Calculated properties

Crystal	Space group	Case	Functional	Remark	Result	experiment
SrZrNi2As2	P63/mmc, #194	-	r²SCAN+rVV10	-	density 6.74 g/cm³; signed distance to the hull of all other phases (positive above) -3 meV atom⁻¹; cohesive energy per atom 4.94 eV per atom; density of states at the Fermi level 0.34 per eV per atom	-
half-Heusler LiMgP	F-43m, #216	-	r²SCAN+rVV10	-	density 1.94 g/cm³; signed distance to the hull of all other phases (positive above) -91 meV atom⁻¹; cohesive energy per atom 3.22 eV per atom	-
schiavinatoite (NbBO4)	-	-	r²SCAN+rVV10	-	density 5.26 g/cm³; signed distance to the hull of all other phases (positive above) -73 meV atom⁻¹; cohesive energy per atom 6.94 eV per atom	density = 5.27 g/cm³ (zircon type, X-ray density)
Hf3Si4Se	I-4m2	-	r²SCAN	-	density 8.82 g/cm³; cohesive energy per atom 5.87 eV per atom; density of states at the Fermi level 0.269 per eV per atom	-
Sr2Pt3AuGe4	P-4m2, #115	-	r²SCAN	-	density 10.3 g/cm³	-
Se0.53Ge0.25Te0.14Si0.08 glass	-	-	r²SCAN+rVV10	a learned potential made the glass	density 4.29 g/cm³	-
Ga3S4	P-1, #2	-	r²SCAN+rVV10	-	density 3.69 g/cm³; signed distance to the hull of all other phases (positive above) 39 meV atom⁻¹; cohesive energy per atom 3.82 eV per atom	-
MnPtO4	P2/c, #13	-	r²SCAN+U	-	density 8.75 g/cm³	-
Co7Rh	P-6m2, #187	-	r²SCAN	-	density 9.59 g/cm³	-
MgGa2V3O8	C2/m, #12	-	r²SCAN+U	-	density 5.07 g/cm³	-
SrCa2Au	Pnma	-	r²SCAN	elastically unstable	density 4.30 g/cm³	-
Sc11Hg4B20	P-6m2, #187	-	r²SCAN	-	density 6.00 g/cm³; signed distance to the hull of all other phases (positive above) 16 meV atom⁻¹; cohesive energy per atom 5.65 eV per atom; density of states at the Fermi level 0.32 per eV per atom	-
ZnSe	P63/mmc	-	GGA-PBEsol	-	density 6.489 g/cm³; mean distance to the closest neighbouring atom 2.643 Å; cell parameter a 3.749 Å; lattice parameter c 6.068 Å; average nearest-neighbor distance at the 8-coordinate Zn site 2.741 Å	ZnSe (F-43m): density = 5.26 g/cm³ (300 K)
K8Pb2O7(O2)	P1, #1	-	r²SCAN	-	density 3.77 g/cm³; signed distance to the hull of all other phases (positive above) 39 meV atom⁻¹; cohesive energy per atom 3.32 eV per atom	-
Ag2ZnCdInGa	Pm, #6	1/1 superlattice	r²SCAN	-	density 8.438 g/cm³; mean distance to the closest neighbouring atom 2.776 Å; β (conventional cell) 91.69 degrees; average nearest-neighbor distance around Zn (CN = 12) 2.970 Å; average nearest-neighbor distance around Cd (CN = 12) 3.045 Å	-
glassy Fe0.86Hf0.08C0.06	-	-	r²SCAN	a learned potential made the glass	density 8.442 g/cm³; ⟨CN⟩ 12.307; mean bond distance 2.604 Å; energy of formation 0.120 eV per atom	-